DFT results

- L12 CrNi3 (Pm-3m): r2SCAN meta-GGA cell volume V 43.92 Å³, number of atoms in the cell 4, volume per atom 10.98 Å³
- AsI3 (arsenic triiodide) (R-3): PET-OMat-S+D3(BJ) (machine-learned potential) volume of the unit cell (hexagonal axes, 24 atoms) 873.3 Å³